DFT results

With PET-OMat-S (machine-learned potential), we obtain for MnAlSn (No. 62) a cell volume of 189.6 Å³, a number of formula units Z of 4 and a volume per atom of 15.80 Å³.
With HSE06, we obtain for K₃AgAu₂As₂ (No. 12) a cell volume of 454.8 Å³ and a number of formula units Z of 2.
With PBEsol, we obtain for Ca2N2S (C2/c) a cell volume (Z = 4) of 336.7 Å³.
Calculations on ScWP2 (P63mc) with r2SCAN+rVV10 yield a cell volume (32 atoms) of 525.1 Å³ and a volume per atom of 16.41 Å³.
Calculations on SnSi₄C₅ (No. 156) with GFN1-xTB (tight binding) yield a cell volume of 116.6 Å³, a number of formula units Z of 1 and a volume per atom of 11.66 Å³.
With PET-OMAD-S (machine-learned potential), we obtain for ZrTa₂ (No. 69) a cell volume (Z = 4) of 225.8 Å³.
Calculations on In₄GaYN₆ (No. 143) with LAK yield a cell volume of 188.4 Å³, a number of atoms in the cell of 12 and a volume per atom of 15.70 Å³.
Calculations on BaSrCo₂O₅ (No. 127) with r2SCAN+U yield a cell volume of 244.1 Å³ and a number of atoms in the cell of 18.
With PBE+D3(BJ), we obtain for Ga₃As₂Sb (No. 119) a cell volume of 299.7 Å³ and a number of formula units Z of 2.
With PBEsol, we obtain for V₅RhPt₄ (No. 123) a cell volume of 136.6 Å³ and a number of atoms in the cell of 10.
With r2SCAN+D4, we obtain for Na₃TeO₃F₃ (No. 146) a cell volume (hexagonal axes) of 394.7 Å³ and a number of formula units Z of 3.
Calculations on Rb₂NbSeBr₅ (No. 107) with r2SCAN yield a cell volume (Z = 2) of 598.6 Å³ and a volume per atom of 33.26 Å³.